compound	symmetry	functional	unit-cell volume [Å³]	number of atoms in the cell
cubic BaFeO3	Pm-3m	DFT-PBEsol	58.89	5